DFT results

1. TlTiVO₅ (P2₁2₁2₁): r²SCAN+U cell volume V 430.1 Å³, number of atoms in the cell 32
2. C₁₈H₁₄FN₃O₂S₂ (P1̄): r²SCAN+rVV10 cell volume V (80 atoms) 806.4 Å³
3. HgZn5Se6 (C222): PBEsol unit-cell volume (24 atoms) 559.7 Å³
4. magnesium chromate (Cmcm): r²SCAN+rVV10 cell volume V 284.4 Å³, number of atoms in the cell 24
5. RuAl₂ (I4/mmm): N12 volume of the unit cell 81.96 Å³, number of atoms in the cell 6
6. InAl₅N₃P₃ (P3m1): PBEsol volume of the unit cell (12 atoms) 187.7 Å³
7. K₄Ba₁₀CuNb₁₅O₅₀ (P2/m): r²SCAN unit cell volume (80 atoms) 1171 Å³
8. Ca₂Rh₂Hg (Immm): r²SCAN volume of the conventional unit cell (10 atoms) 214.7 Å³, volume per atom 21.46 Å³
9. BaTa₃Zn₅ (Pmma): r²SCAN unit cell volume (Z = 8) 1434 Å³, volume per atom 19.92 Å³
10. Rb₄GeO₃(O₂) (P1̄): HSE06 unit-cell volume 418.4 Å³, number of formula units Z 2
11. MoWSi₄ (P4/nmm): MACE-MPA-0 (machine-learned potential) volume of the conventional unit cell 162.5 Å³, number of atoms in the cell 12
12. scandium oxide (P4₂/mcm): r²SCAN unit cell volume 131.9 Å³, number of atoms in the cell 10, volume per atom 13.19 Å³